First-principles data

We ran DFT (PBE) on B20 CoSi [P213] and found that its cell volume V (8 atoms) is 86.86 Å³.
We ran r2SCAN meta-GGA on Rb$_4$Au$_3$Br [Cmcm, #63] and found that its unit cell volume is 1212 Å³, its number of formula units Z is 4 and its volume per atom is 37.89 Å³.
We ran r2SCAN meta-GGA on NbRuB [P$\bar{6}$2m, #189] and found that its unit cell volume is 110.1 Å³, its number of formula units Z is 3 and its volume per atom is 12.23 Å³.
When CaSrZrSnO$_6$ [F$\bar{4}$3m, #216] is calculated with r²SCAN+rVV10, the unit cell volume (Z = 4) is 540.4 Å³.
We ran TM on CaAuAs [Amm2] and found that its volume of the unit cell (6 atoms) is 133.1 Å³.
We ran vdW-DF-cx on NbWB$_2$ [Amm2, #38] and found that its volume of the unit cell (Z = 2) is 86.33 Å³.
When ZrHg$_3$ [Pm$\bar{3}$m, #221] is calculated with r2SCAN meta-GGA, the volume of the unit cell is 85.68 Å³ and the number of atoms in the cell is 4.
We ran DFT (PBEsol) on GaAlAsSb [Pmm2, #25] and found that its volume of the unit cell is 105.0 Å³ and its number of formula units Z is 1.
When C14 HfFe2 [P63/mmc] is calculated with PET-OMat-S (machine-learned potential), the unit cell volume (12 atoms) is 166.9 Å³.
When Cs$_2$CuO$_2$ [I4/mmm, #139] is calculated with HSE06 hybrid DFT, the volume of the conventional unit cell (Z = 2) is 269.0 Å³.
We ran r²SCAN+rVV10 on Mg$_3$Ga$_2$Se$_6$ [R3, #146] and found that its cell volume (hexagonal axes, 33 atoms) is 859.3 Å³ and its volume per atom is 26.04 Å³.
We ran r²SCAN+U on KU$_2$O$_6$ [Fm$\bar{3}$m, #225] and found that its conventional cell volume (36 atoms) is 605.2 Å³ and its volume per atom is 16.81 Å³.
We ran DFT (PBE) on Cu$_2$TlS$_2$ [I4/mmm, #139] and found that its cell volume V is 198.2 Å³ and its number of formula units Z is 2.
We ran PET-OMAD-S+D3(BJ) (machine-learned potential) on K$_5$AuCl$_4$ [C2/m, #12] and found that its volume of the conventional unit cell (Z = 2) is 592.6 Å³.
We ran PET-OMat-S (machine-learned potential) on K$_4$As$_3$ [Cmcm, #63] and found that its volume of the conventional unit cell (28 atoms) is 957.4 Å³.
When ZnSiP$_2$ [Pna2$_1$, #33] is calculated with DFT (PBEsol), the unit-cell volume (16 atoms) is 299.5 Å³.
We ran r²SCAN+U on NaFe2O3 [C2/m] and found that its unit cell volume is 125.3 Å³ and its number of atoms in the cell is 12.
We ran r2SCAN meta-GGA on KYS$_2$ [R$\bar{3}$m, #166] and found that its volume of the unit cell (hexagonal axes) is 310.6 Å³ and its number of formula units Z is 3.
When WC-type MoN [P$\bar{6}$m2, #187] is calculated with DFT-LDA, the cell volume is 19.51 Å³ and the number of atoms in the cell is 2.
We ran AM05 on Ba4SO3 [P-43m] and found that its unit-cell volume is 232.5 Å³ and its number of formula units Z is 1.
When Pt$_6$Mn$_5$Al [C2/m, #12] is calculated with MACE-MPA-0 (machine-learned potential) (remark: not the ground state), the unit cell volume is 362.9 Å³, the number of formula units Z is 2 and the volume per atom is 15.12 Å³.
We ran r²SCAN+rVV10 on As$_4$Te$_3$ [R$\bar{3}$m, #166] and found that its cell volume V (hexagonal axes) is 568.3 Å³ and its number of formula units Z is 3.
When WInO$_4$ [P$\bar{3}$m1, #164] is calculated with r2SCAN meta-GGA, the unit cell volume (Z = 2) is 220.1 Å³.
We ran HSE06 hybrid DFT on 3R-AgInO$_2$ and found that its cell volume (hexagonal axes) is 177.7 Å³ and its number of formula units Z is 3.
When Pd3PbSbS2 [R-3m] is calculated with r2SCAN meta-GGA, the volume of the conventional unit cell (hexagonal axes, 21 atoms) is 440.6 Å³.
We ran r²SCAN+rVV10 on Ca(SCN)2 [P42/nmc] and found that its cell volume V is 253.1 Å³, its number of atoms in the cell is 14 and its volume per atom is 18.08 Å³.
We ran MACE-MPA-0 (machine-learned potential) on PbSi$_3$C$_2$Ge$_2$ [Fmm2, #42] and found that its volume of the unit cell (32 atoms) is 560.1 Å³ and its volume per atom is 17.50 Å³.
When Rb$_2$NiF$_6$ [Fm$\bar{3}$m, #225] is calculated with DFT (PBEsol), the unit cell volume is 591.6 Å³, the number of atoms in the cell is 36 and the volume per atom is 16.43 Å³.
We ran r2SCAN meta-GGA on Zr2FeAl3 [R-3m] and found that its unit cell volume (hexagonal axes, Z = 3) is 305.8 Å³.
We ran DFT (PBE) on K$_4$AgCl$_5$ [Immm, #71] and found that its unit cell volume (Z = 2) is 599.7 Å³.
When Pr$_2$Ag$_2$ZnHgGa$_4$ [C222, #21] is calculated with PET-OMat-S (machine-learned potential), the unit-cell volume is 421.1 Å³ and the number of atoms in the cell is 20.
We ran HSE06 hybrid DFT on Y$_2$SiS [R$\bar{3}$m, #166] and found that its unit cell volume (hexagonal axes, 12 atoms) is 279.0 Å³.